DFT results

Ca₃GaP (calcium gallium phosphide) (Pnma, #62) by r2SCAN+rVV10 -> n(Ga 4s) per atom summed over filled states 1.7, normalized first moment of the occupied Ga 4s projected density of states about EF -5.75 eV, n(Ga 4p) per atom summed over filled states 3.1, normalized first moment of the occupied Ga 4p projected density of states about EF -0.96 eV, n(P 3p) per atom summed over filled states 5.0, normalized first moment of the occupied P 3p projected density of states about EF -2.30 eV
Cu₂ZrSe₂S (C2/m, #12) by r2SCAN shifted to the HSE06 gap -> computed onset energy in excess of the band gap Eg 0.30 eV, optical absorption edge at 10 μm⁻¹ (direct transitions only) 2.12 eV, direct optical absorption coefficient α at λ = 589 nm 9.5 per μm, maximum theoretical PV efficiency for a 0.5-micrometer-thick absorber (direct absorption only) 24.1 %
Y₂CSe (R3m, #160) by DFT-r2SCAN -> root mean square atomic displacement (Y, ∥ c, 298 K) 0.067 Å, u_rms of Y perpendicular to c at 298 K 0.070 Å, root mean square atomic displacement (C, ∥ c, 298 K) 0.080 Å, u_rms of C perpendicular to c at 298 K 0.083 Å, root mean square atomic displacement (Se, ∥ c, 298 K) 0.072 Å, u_rms of Se perpendicular to c at 298 K 0.078 Å
C3Cl3N3 (C2/c), at 8 GPa by HSE06+D3 -> computed smallest direct gap 4.832 eV
CaZn (Cmcm) by DFT-r2SCAN -> average linear thermal expansion coefficient at 300 K 20.0 10⁻⁶/K, coefficient of thermal expansion at 300 K in the full quasiharmonic approximation 23.0 10⁻⁶/K, electronic contribution to the CTE 0.1 10⁻⁶/K, Grüneisen parameter γ at 300 K 1.31, thermal pressure coefficient γV at 300 K 2.0 MPa/K, zero-point volume expansion 0.58 % of volume
Cs2AuNbS4 (Fddd) by r2SCAN+rVV10 shifted to the HSE06 gap -> computed onset energy in excess of the band gap Eg 0.18 eV, optical absorption edge at 10 μm⁻¹ (direct transitions only) 3.20 eV, direct optical absorption coefficient α at λ = 589 nm 0.00 per μm, maximum theoretical PV efficiency for a 0.5-micrometer-thick absorber (direct absorption only) 7.7 %
Ba₆SrI₁₄ (barium strontium iodide) (R3̄, #148), (0001) surface plane by DFT-r2SCAN -> surface energy per unit area 0.14 J m⁻²
Cu₂BeGeS₄ (I4̄2m, #121), at 300 K by DFT-r2SCAN -> wavenumber below which vibrational modes carry 50% of the heat current 44 cm^-1, wavenumber below which vibrational modes carry 90% of the heat current 120 cm^-1
Al3PAs2 (C2/m) by SevenNet-l3i5 (machine-learned potential) -> bulk modulus B 86 GPa
NbVB₂ (niobium vanadium boride) (Amm2, #38) by vdW-DF3-opt1 -> ΔEf -0.79 eV/atom
NbVPd₄ intermetallic (C2/m, #12) by DFT-r2SCAN -> rigidity modulus 70.5 GPa, Young's modulus of elasticity 188 GPa, Poisson's coefficient ν 0.34, ρ_calc 10.5 g/cm³, incompressibility K 186 GPa, universal anisotropy index A^U 2.1
MoNi₄ intermetallic (I4/m, #87), at 300 K by DFT-r2SCAN (remark: metallic, and in good metals electrons carry most of the heat; the lattice part leaves out scattering by electrons, so may be too high) -> Wiedemann–Franz electronic thermal conductivity at 300 K 22 W/(m K), lattice thermal conductivity κL 20 W/(m K), κL (isotopically pure) 23 W/(m K), phonon thermal conductivity κph in grains of size 100 nm 15 W/(m K), lattice thermal diffusivity 5.8 mm²/s, CV 3.37 MJ/(m³ K), Cv-weighted anharmonic phonon linewidth as % of frequency 0.57
manganese telluride (P4/nmm, #129), on the lattice of CoTe by r2SCAN-L -> density of states within about 0.2 eV of the Fermi energy 1.268 states/eV per atom, average vF 2.245 10⁵ m/s, spin polarization near the Fermi level -51.65 %, maximum local spin moment 2.426 μ_B [experiment: unstrained MnTe (NiAs type, P63/mmc): ordered moment = 5 μB (for Mn)]
Y₄N₂Te₂Se (201̄) (C2/m, #12), a half-occupied layer of Se termination above YTe, from the bulk band edges by DFT-r2SCAN -> surface ionization energy 4.79 eV
HfSnS₂ (hafnium tin sulfide) (R3̄m, #166) by DFT-r2SCAN -> optical dielectric constant (real part, 633 nm) -2.5, imaginary part of the dielectric constant at a wavelength of 633 nm 6.9
LaMoN3 (P21/m) by DFT-r2SCAN -> frequency of the highest optical mode at Γ in the computed cell 935.5 cm^-1
CsRbK₄Te₂H₂ (I4/mmm, #139) by PET-MAD-S 1.6 (machine-learned potential) -> Hill-averaged shear modulus GH 9.50 GPa, VRH Young's modulus 23.68 GPa, frequency of the highest optical mode at Γ in the computed cell 872.4 cm^-1, νH 0.246, longitudinal wave velocity of the polycrystalline aggregate 2.974 km/s, isotropic aggregate VS 1.726 km/s
Nb₅Mo₄ intermetallic (I4/mmm, #139) by DFT-r2SCAN -> unscreened Drude plasma frequency ħω_p 6.93 eV, lowest unscreened intraband plasma energy over electric-field directions 6.52 eV, energy of the lowest-lying plasmon 11.07 eV, −ε′/ε″ (633 nm) 0.09, total solar absorptance of an opaque surface 32 %, visible light transmission (VLT) through a 10 nm film 16 %
spinel Y₂MgS₄ (Fd3̄m, #227), at 600 K by DFT-r2SCAN -> wavenumber below which modes carry 50% of the heat in a polycrystal with 100 nm grains 59 cm^-1, wavenumber below which modes carry 90% of the heat in a polycrystal with 100 nm grains 159 cm^-1
Ag₂SnSe₃ (silver tin selenide) (Imm2, #44) by MACE-MPA-0 (machine-learned potential) -> wavenumber of the lowest-lying optical phonon at the Brillouin zone centre (negative if imaginary) 28.35 cm^-1
ScAuSi (P-6m2), holes by r2SCAN + SOC (remark: The undoped crystal's own electrons and holes change the coefficient by 10 μV/K or more up to 10²⁰ per cm³ at 300 K, up to 10²⁰ at 600 K and up to 10²⁰ at 900 K, and the second set's often at heavier doping and lower temperature too. Those values, of which some even have their sign reversed, hang on the overlap, and on giving electrons and holes the same relaxation time. r2SCAN can close a real gap. HSE06 gives these bands no gap) -> Seebeck coefficient S at T = 600 K and doping concentration 1e+18 cm⁻³ 0 μV/K, Seebeck coefficient S at T = 600 K and doping concentration 1e+19 cm⁻³ 1 μV/K, Seebeck coefficient S at T = 600 K and doping concentration 1e+20 cm⁻³ 5 μV/K, Seebeck coefficient S at T = 600 K and doping concentration 1e+21 cm⁻³ 14 μV/K
Sc₂ZrAg₆ intermetallic (C2/m, #12) by DFT-r2SCAN -> unscreened Drude plasma frequency ħω_p 2.63 eV, lowest unscreened intraband plasma energy over electric-field directions 2.06 eV, energy of the lowest-lying plasmon 10.76 eV, −ε′/ε″ (633 nm) 0.06, total solar absorptance of an opaque surface 45 %, visible light transmission (VLT) through a 10 nm film 30 %
Y₃GeO₂ (Immm, #71) by DFT-r2SCAN -> ratio of absorption cross-section to particle volume for a small sphere suspended in water at wavelengths of 400 to 700 nm 22 μm²/μm³, ratio of absorption cross-section to particle volume for a small sphere suspended in water at wavelengths of 700 to 1350 nm 14 μm²/μm³
LaInOSe₂ (P4/nmm, #129) by HSE06 + SOC -> Seebeck tensor component Saa at 900 K without doping -114 μV/K
Ba3Sb2O8 (R-3m) by DFT-r2SCAN -> volume per atom 17.6 Å^3/atom
Hf₂ZnGa intermetallic (Amm2, #38) by DFT-r2SCAN -> optical dielectric constant (real part, 633 nm) 0.98, imaginary part of the dielectric constant at a wavelength of 633 nm 11
Sc₂ZrGaO (scandium zirconium gallium oxide) (P4/mmm, #123) by DFT-r2SCAN -> imaginary dielectric function ε2 (interband only) at 3 eV 12, imaginary dielectric function ε2 (interband only) at 5 eV 6.6
NaTaO3/La0.5Y0.5Al0.75Sc0.25O3 on SrTiO3(001) by a dielectric-dependent hybrid + SOC -> Ev(NaTaO₃) - Ev(La₀.₅Y₀.₅Al₀.₇₅Sc₀.₂₅O₃) -0.137 eV, computed Eg(NaTaO₃) 4.45 eV, computed Eg(La₀.₅Y₀.₅Al₀.₇₅Sc₀.₂₅O₃) 6.89 eV
lead diselenide (110) (C2/m, #12), Se termination above Pb by r2SCAN+rVV10 -> surface energy per unit area 0.47 J m⁻²
Cs₂GaSb₂ (cesium gallium antimonide) (Pnma, #62) by r2SCAN + SOC -> band gap Eg including spin-orbit coupling (r2SCAN) 1.19 eV
Bi₅Sn₂O₁₂ (bismuth tin oxide) (C2/m, #12) by DFT-r2SCAN -> volume per atom 15.0 Å^3/atom
amorphous TiO2, interstitial N by DFT-HSE06 (remark: this method missed its lab check; a learned potential made the glass) -> trap level σ over sites (vertical transition +1 → 0, energies from Ev) 0.16 eV, trap level σ over sites (vertical transition 0 → +1, energies from Ev) 0.11 eV, trap level σ over sites (vertical transition 0 → -1, energies from Ev) 0.23 eV, trap level σ over sites (vertical transition -1 → 0, energies from Ev) 0.53 eV, trap level σ over sites (vertical transition -2 → -1, energies from Ev) 0.98 eV, trap level σ over sites (vertical transition -2 → -3, energies from Ev) 0.39 eV